r2SCAN run on FePS in P2_1/c finished: isochoric specific heat capacity (298 K) = 0.503 J/g·K
r2SCAN run on Sr4CaF10 in I4/m finished: isochoric specific heat capacity (298 K) = 0.580 J/g·K
r2SCAN+U run on CuCoFeF6 in P4_2nm finished: isochoric specific heat capacity (298 K) = 0.665 J/g·K
r2SCAN run on Ba(NH3)(BH4)2 in Pnma finished: isochoric specific heat capacity (298 K) = 0.887 J/g·K
r2SCAN run on monoclinic wolframite scandium niobate finished: isochoric specific heat capacity (298 K) = 0.554 J/g·K
r2SCAN+rVV10 run on BaZnCl4 in Pnna finished: isochoric specific heat capacity (298 K) = 0.412 J/g·K
r2SCAN run on BaCuO2 in Cmcm finished: isochoric specific heat capacity (298 K) = 0.368 J/g·K
r2SCAN run on Rb2LiVO4 in Cmc2_1 finished: isochoric specific heat capacity (298 K) = 0.533 J/g·K